Computed values

| crystal | symmetry | functional | result |
|---|---|---|---|
| Cs2BiF6 | Fm-3m | mBEEF | cell volume V 839.5 Å³; number of formula units Z 4 |
| ZnIn2P2I2 | R3m | DFT (LDA) | unit cell volume (hexagonal axes, Z = 6) 1205 Å³ |
| fcc Ir | Fm-3m | DFT-PBE | unit-cell volume 58.11 Å³; number of atoms in the cell 4 |
| cubic perovskite RbBeF3 | - | DFT-PBE | volume of the unit cell 57.45 Å³; number of atoms in the cell 5; volume per atom 11.49 Å³ |